DFT results

Within r²SCAN with HSE06 band edges, the point defect V<sub>Ba</sub> in NaBa<sub>4</sub>Sb<sub>3</sub>O<sub>12</sub> (space group Im-3m) (in the growth that favours it most) is found to have a defect formation energy ΔH<sub>D</sub>,q (q = +2, E<sub>F</sub> = E<sub>V</sub>) of 4.62 eV, a defect formation energy ΔH<sub>D</sub>,q (q = 0, E<sub>F</sub> = E<sub>V</sub>) of 5.43 eV, a defect formation energy ΔH<sub>D</sub>,q (q = -1, E<sub>F</sub> = E<sub>V</sub>) of 5.49 eV and a defect formation energy ΔH<sub>D</sub>,q (q = -2, E<sub>F</sub> = E<sub>V</sub>) of 6.47 eV. Within r²SCAN+rVV10 with HSE06 band edges, the point defect V<sub>Se</sub> in ordered BaSe<sub>0.8</sub>S<sub>0.2</sub> (space group Immm) (site 4j at 0.5 0 0.3, in the growth that favours it most) (remark: further charges may be stable) is found to have a defect formation energy ΔH<sub>D</sub>,q (q = +2, E<sub>F</sub> = E<sub>V</sub>) of -3.89 eV, a defect formation energy ΔH<sub>D</sub>,q (q = +1, E<sub>F</sub> = E<sub>V</sub>) of -2.34 eV and a defect formation energy ΔH<sub>D</sub>,q (q = 0, E<sub>F</sub> = E<sub>V</sub>) of 0.43 eV. Interstitial H in low-temperature monoclinic BaBiO3 (space group P21/c) (in the growth that favours it most) was studied in r²SCAN with HSE06 band edges (remark: further charges may be stable), where its defect formation energy ΔH<sub>D</sub>,q (q = -1, E<sub>F</sub> = E<sub>V</sub>) equals 2.05 eV. The point defect N<sub>O</sub> in Mg<sub>5</sub>(BO<sub>3</sub>)<sub>3</sub>F (space group Pnma) (site 8d at 0.05 0.55 0.74, in the growth that favours it most) was studied in r²SCAN with HSE06 band edges, where its defect formation energy ΔH<sub>D</sub>,q (q = 0, E<sub>F</sub> = E<sub>V</sub>) equals 2.78 eV and its defect formation energy ΔH<sub>D</sub>,q (q = -1, E<sub>F</sub> = E<sub>V</sub>) equals 5.77 eV. Within r²SCAN with HSE06 band edges, the point defect La<sub>Cu</sub> in LaCuOS (space group P4/nmm) (in the growth that favours it most) (remark: further charges may be stable) is found to have a defect formation energy ΔH<sub>D</sub>,q (q = -1, E<sub>F</sub> = E<sub>V</sub>) of 8.72 eV. F on O's site in TiGe2O6 (space group C2/c) (site 8f at 0.13 0.48 0.94, in the growth that favours it most) was studied in r²SCAN with HSE06 band edges (remark: further charges may be stable), where its defect formation energy ΔH<sub>D</sub>,q (q = +1, E<sub>F</sub> = E<sub>V</sub>) equals -2.88 eV. Within r²SCAN+rVV10 with HSE06 band edges, the point defect V<sub>Ga</sub> in ordered AgGa<sub>0.5</sub>Al<sub>0.5</sub>Te<sub>2</sub> (space group I-4) (in the growth that favours it most) (remark: further charges may be stable) is found to have a defect formation energy ΔH<sub>D</sub>,q (q = +3, E<sub>F</sub> = E<sub>V</sub>) of 2.51 eV, a defect formation energy ΔH<sub>D</sub>,q (q = +2, E<sub>F</sub> = E<sub>V</sub>) of 2.32 eV, a defect formation energy ΔH<sub>D</sub>,q (q = +1, E<sub>F</sub> = E<sub>V</sub>) of 2.29 eV, a defect formation energy ΔH<sub>D</sub>,q (q = 0, E<sub>F</sub> = E<sub>V</sub>) of 1.79 eV, a defect formation energy ΔH<sub>D</sub>,q (q = -2, E<sub>F</sub> = E<sub>V</sub>) of 2.75 eV and a defect formation energy ΔH<sub>D</sub>,q (q = -3, E<sub>F</sub> = E<sub>V</sub>) of 3.88 eV. Within r²SCAN with HSE06 band edges, the point defect N<sub>S</sub> in Hf<sub>2</sub>N<sub>2</sub>S (space group Immm) (in the growth that favours it most) is found to have a defect formation energy ΔH<sub>D</sub>,q (q = 0, E<sub>F</sub> = E<sub>V</sub>) of 3.19 eV and a defect formation energy ΔH<sub>D</sub>,q (q = -1, E<sub>F</sub> = E<sub>V</sub>) of 3.56 eV. Within r²SCAN with HSE06 band edges, the point defect F<sub>O</sub> in Y<sub>4</sub>Hf<sub>3</sub>O<sub>12</sub> (space group P-1) (site 2i at 0.48 0.12 0.41, in the growth that favours it most) (remark: further charges may be stable) is found to have a defect formation energy ΔH<sub>D</sub>,q (q = +1, E<sub>F</sub> = E<sub>V</sub>) of -4.01 eV. Within r²SCAN+rVV10 with HSE06 band edges, the point defect V<sub>S</sub> in WS<sub>2</sub> (space group P-6m2) (site 2g at 0 0 0.4, in the growth that favours it most) (remark: further charges may be stable) is found to have a defect formation energy ΔH<sub>D</sub>,q (q = 0, E<sub>F</sub> = E<sub>V</sub>) of 1.92 eV and a defect formation energy ΔH<sub>D</sub>,q (q = -1, E<sub>F</sub> = E<sub>V</sub>) of 3.24 eV. S on F's site in Al2GeO4F2 (space group Pnma) (in the growth that favours it most) was studied in r²SCAN with HSE06 band edges (remark: further charges may be stable), where its defect formation energy ΔH<sub>D</sub>,q (q = +3, E<sub>F</sub> = E<sub>V</sub>) equals -1.65 eV, its defect formation energy ΔH<sub>D</sub>,q (q = +1, E<sub>F</sub> = E<sub>V</sub>) equals 1.47 eV, its defect formation energy ΔH<sub>D</sub>,q (q = 0, E<sub>F</sub> = E<sub>V</sub>) equals 3.73 eV and its defect formation energy ΔH<sub>D</sub>,q (q = -1, E<sub>F</sub> = E<sub>V</sub>) equals 7.65 eV. Within r²SCAN with HSE06 band edges, the point defect Y<sub>i</sub> in KLiYF<sub>5</sub> (space group P2<sub>1</sub>/c) (in the growth that favours it most) (remark: further charges may be stable) is found to have a defect formation energy ΔH<sub>D</sub>,q (q = -3, E<sub>F</sub> = E<sub>V</sub>) of 32.27 eV. Within r²SCAN with HSE06 band edges, F on O's site in PbZrO3 (space group Pbam) (site 4g at 0.2 0.9 0, in the growth that favours it most) (remark: further charges may be stable) is found to have a defect formation energy ΔH<sub>D</sub>,q (q = +1, E<sub>F</sub> = E<sub>V</sub>) of -1.88 eV and a defect formation energy ΔH<sub>D</sub>,q (q = -1, E<sub>F</sub> = E<sub>V</sub>) of 5.23 eV. Within r²SCAN with HSE06 band edges, the point defect V<sub>Be</sub> in ZnBe<sub>3</sub>Se<sub>4</sub> (space group P-43m) (in the growth that favours it most) is found to have a defect formation energy ΔH<sub>D</sub>,q (q = +2, E<sub>F</sub> = E<sub>V</sub>) of 1.95 eV, a defect formation energy ΔH<sub>D</sub>,q (q = -1, E<sub>F</sub> = E<sub>V</sub>) of 2.57 eV and a defect formation energy ΔH<sub>D</sub>,q (q = -2, E<sub>F</sub> = E<sub>V</sub>) of 3.81 eV. Within r²SCAN with HSE06 band edges, the point defect F<sub>S</sub> in ordered Mg<sub>0.2</sub>Zn<sub>0.8</sub>S (space group P3m1) (site 1a at 0 0 0.13, in the growth that favours it most) (remark: further charges may be stable) is found to have a defect formation energy ΔH<sub>D</sub>,q (q = +1, E<sub>F</sub> = E<sub>V</sub>) of -0.07 eV and a defect formation energy ΔH<sub>D</sub>,q (q = -1, E<sub>F</sub> = E<sub>V</sub>) of 5.06 eV. Within r²SCAN with HSE06 band edges, the point defect Al<sub>Ti</sub> in SrMg<sub>3</sub>TiN<sub>4</sub> (space group I4<sub>1</sub>/a) (in the growth that favours it most) (remark: further charges may be stable) is found to have a defect formation energy ΔH<sub>D</sub>,q (q = 0, E<sub>F</sub> = E<sub>V</sub>) of 1.16 eV and a defect formation energy ΔH<sub>D</sub>,q (q = -1, E<sub>F</sub> = E<sub>V</sub>) of 1.81 eV. Within r²SCAN+rVV10 with HSE06 band edges, Se vacancy in α-SnSe (space group Pnma) (in the growth that favours it most) (remark: further charges may be stable) is found to have a defect formation energy ΔH<sub>D</sub>,q (q = +2, E<sub>F</sub> = E<sub>V</sub>) of 0.39 eV, a defect formation energy ΔH<sub>D</sub>,q (q = +1, E<sub>F</sub> = E<sub>V</sub>) of 1.13 eV and a defect formation energy ΔH<sub>D</sub>,q (q = 0, E<sub>F</sub> = E<sub>V</sub>) of 1.50 eV. Within r²SCAN with HSE06 band edges, Mg vacancy in MgSO4 (space group Pnma) (in the growth that favours it most) is found to have a defect formation energy ΔH<sub>D</sub>,q (q = +2, E<sub>F</sub> = E<sub>V</sub>) of 3.18 eV, a defect formation energy ΔH<sub>D</sub>,q (q = +1, E<sub>F</sub> = E<sub>V</sub>) of 3.49 eV, a defect formation energy ΔH<sub>D</sub>,q (q = -1, E<sub>F</sub> = E<sub>V</sub>) of 4.43 eV and a defect formation energy ΔH<sub>D</sub>,q (q = -2, E<sub>F</sub> = E<sub>V</sub>) of 7.15 eV. Within r²SCAN with HSE06 band edges, the point defect Mn<sub>Sc</sub> in zircon-type ScAsO<sub>4</sub> (space group I4<sub>1</sub>/amd) (in the growth that favours it most) (remark: further charges may be stable) is found to have a defect formation energy ΔH<sub>D</sub>,q (q = -4, E<sub>F</sub> = E<sub>V</sub>) of 20.19 eV. The point defect V<sub>Bi</sub> in Y<sub>3</sub>BiO<sub>7</sub> (space group P-1) (site 1b at 0 0 0.5, in equilibrium with the phases into which the crystal would decompose) was studied in r²SCAN with HSE06 band edges, where its defect formation energy ΔH<sub>D</sub>,q (q = +3, E<sub>F</sub> = E<sub>V</sub>) equals 2.28 eV, its defect formation energy ΔH<sub>D</sub>,q (q = +2, E<sub>F</sub> = E<sub>V</sub>) equals 3.05 eV, its defect formation energy ΔH<sub>D</sub>,q (q = 0, E<sub>F</sub> = E<sub>V</sub>) equals 6.08 eV, its defect formation energy ΔH<sub>D</sub>,q (q = -1, E<sub>F</sub> = E<sub>V</sub>) equals 7.45 eV, its defect formation energy ΔH<sub>D</sub>,q (q = -2, E<sub>F</sub> = E<sub>V</sub>) equals 9.11 eV and its defect formation energy ΔH<sub>D</sub>,q (q = -3, E<sub>F</sub> = E<sub>V</sub>) equals 11.31 eV. Within r²SCAN with HSE06 band edges, the point defect V<sub>Rb</sub> in Rb<sub>2</sub>TbYO<sub>4</sub> (space group P-3m1) (in the growth that favours it most) (remark: further charges may be stable) is found to have a defect formation energy ΔH<sub>D</sub>,q (q = 0, E<sub>F</sub> = E<sub>V</sub>) of 1.59 eV and a defect formation energy ΔH<sub>D</sub>,q (q = -1, E<sub>F</sub> = E<sub>V</sub>) of 2.40 eV. Within r²SCAN+rVV10 with HSE06 band edges, the point defect V<sub>Te</sub> in LaBi<sub>3</sub>Te<sub>6</sub> (space group P2<sub>1</sub>/m) (site 2e at 0.12 0.25 0.48, in the growth that favours it most) (remark: further charges may be stable) is found to have a defect formation energy ΔH<sub>D</sub>,q (q = +2, E<sub>F</sub> = E<sub>V</sub>) of 0.31 eV, a defect formation energy ΔH<sub>D</sub>,q (q = +1, E<sub>F</sub> = E<sub>V</sub>) of 0.93 eV and a defect formation energy ΔH<sub>D</sub>,q (q = 0, E<sub>F</sub> = E<sub>V</sub>) of 1.14 eV. Within r²SCAN with HSE06 band edges, the point defect Mn<sub>Si</sub> in BaSi<sub>7</sub>N<sub>10</sub> (space group Pc) (site 2a at 0.42 0.03 0.34, in the growth that favours it most) (remark: further charges may be stable) is found to have a defect formation energy ΔH<sub>D</sub>,q (q = +1, E<sub>F</sub> = E<sub>V</sub>) of 0.39 eV, a defect formation energy ΔH<sub>D</sub>,q (q = 0, E<sub>F</sub> = E<sub>V</sub>) of 1.98 eV, a defect formation energy ΔH<sub>D</sub>,q (q = -1, E<sub>F</sub> = E<sub>V</sub>) of 4.42 eV, a defect formation energy ΔH<sub>D</sub>,q (q = -2, E<sub>F</sub> = E<sub>V</sub>) of 7.58 eV and a defect formation energy ΔH<sub>D</sub>,q (q = -3, E<sub>F</sub> = E<sub>V</sub>) of 12.92 eV. Within r²SCAN with HSE06 band edges, Al on Si's site in TiSi2O6 (space group C2/c) (in the growth that favours it most) (remark: further charges may be stable) is found to have a defect formation energy ΔH<sub>D</sub>,q (q = 0, E<sub>F</sub> = E<sub>V</sub>) of 2.02 eV and a defect formation energy ΔH<sub>D</sub>,q (q = -1, E<sub>F</sub> = E<sub>V</sub>) of 3.61 eV.